formula; space group; theory; remark; result
SrDySi4N7; P6_3mc, hexagonal; DFT (r2SCAN); -; "unit cell volume 307.8 Å³; number of atoms in the cell 26; volume per atom 11.84 Å³"
L10 PdPt; -; MACE-MPA-0 (machine-learned potential); -; "volume of the conventional unit cell 30.88 Å³; number of formula units Z 1"
TiOs2; P6_3/mmc, hexagonal; DFT (r2SCAN); -; cell volume (12 atoms) 187.2 Å³
CoPd6Zn; P4/mmm; DFT (r2SCAN); -; "volume of the unit cell (Z = 1) 114.9 Å³; volume per atom 14.36 Å³"
CaZr4O8; R-3m, rhombohedral; DFT (PBEsol); -; "conventional cell volume (hexagonal axes) 590.3 Å³; number of atoms in the cell 39; volume per atom 15.14 Å³"
SiTe3; Cc, monoclinic; r2SCAN+rVV10; -; "cell volume 549.6 Å³; number of atoms in the cell 16"
Nb3B4; Immm; DFT (PBE); -; "unit cell volume (Z = 2) 147.1 Å³; volume per atom 10.51 Å³"
RuTaO4; I41md; DFT (r2SCAN); -; "conventional cell volume 269.0 Å³; number of formula units Z 4; volume per atom 11.21 Å³"
Hg4S3Se; P3m1, trigonal; TPSS; -; "unit cell volume 224.2 Å³; number of atoms in the cell 8"
Li3OsO4; C2/m, monoclinic; DFT (r2SCAN); not the ground state; unit cell volume (16 atoms) 141.5 Å³
RuIr2VO8; Cmm2, orthorhombic; DFT (PBEsol); -; "cell volume V 247.6 Å³; number of atoms in the cell 24"
rhombohedral bismuth triselenide; -; PET-OMAD-S+D3(BJ) (machine-learned potential); -; "unit cell volume (hexagonal axes) 398.5 Å³; number of formula units Z 3"
actinium triiodide; P6_3/m, hexagonal; r2SCAN+rVV10; -; cell volume V (Z = 2) 336.0 Å³
Al3C2N; P3m1; DFT (r2SCAN); -; conventional cell volume (72 atoms) 799.2 Å³
Zr2WMoN4; Cm, monoclinic; DFT (r2SCAN); -; "unit-cell volume 178.4 Å³; number of atoms in the cell 16"
Sr2TaP2; P-1, triclinic; DFT (r2SCAN); -; volume of the unit cell (75 atoms) 2284 Å³
ZnSnPAs; R3m, rhombohedral; DFT (PBEsol); -; "volume of the unit cell (hexagonal axes, 12 atoms) 282.7 Å³; volume per atom 23.55 Å³"
tellurium; P3_121, trigonal; PBEsol+D3; doubtful: it relaxed to a cell whose proportions differ from the given one's by over 8%; "unit cell volume 92.90 Å³; number of atoms in the cell 3"
SnNbS2; R-3m, rhombohedral; r2SCAN+rVV10; -; "unit-cell volume (hexagonal axes, 48 atoms) 1022 Å³; volume per atom 21.29 Å³"
Li5HCl4; I4/mmm; DFT (PBEsol); -; "unit cell volume 301.9 Å³; number of formula units Z 2"
CuCd2InSe4; Cm, monoclinic; r2SCAN+D3(BJ); -; "unit cell volume 419.3 Å³; number of formula units Z 2"
trigonal trimagnesium diarsenide; -; DFT (PBEsol); -; "unit cell volume 105.0 Å³; number of atoms in the cell 5; volume per atom 21.01 Å³"
PdCl4; I41md; MS-B86bl; doubtful: it relaxed to a cell whose proportions differ from the given one's by over 8%; "unit cell volume (20 atoms) 511.1 Å³; volume per atom 25.55 Å³"
InGaAl2N4; Cm, monoclinic; DFT (PBEsol); -; "volume of the unit cell 190.1 Å³; number of atoms in the cell 16"
Zr4Rh4SbAs3; P-43m, cubic; hybrid DFT (HSE06); -; "volume of the unit cell 227.3 Å³; number of formula units Z 1"
K3OBr; P4/mbm, tetragonal; SevenNet-0 (machine-learned potential); -; volume of the unit cell (Z = 2) 294.9 Å³
CaSb; P6_3/mmc, hexagonal; DFT-LDA; -; "unit cell volume (Z = 2) 120.7 Å³; volume per atom 30.17 Å³"
CsRb3Ca4As2Sb2; I4mm, tetragonal; DFT (PBEsol); -; "unit cell volume 895.5 Å³; number of formula units Z 2"
Hf3Ru6In2Ga; Immm, orthorhombic; r2SCAN+SOC; -; "unit cell volume 386.0 Å³; number of atoms in the cell 24"
strontium dithionate; R3, rhombohedral; vdW-DF3-opt1; -; "unit-cell volume (hexagonal axes, 27 atoms) 490.6 Å³; volume per atom 18.17 Å³"
L12 CrNi3; -; DFT (r2SCAN); -; "conventional cell volume 43.91 Å³; number of formula units Z 1"
BaPtAl6; P4/mmm, tetragonal; SOGGA; -; cell volume (8 atoms) 161.2 Å³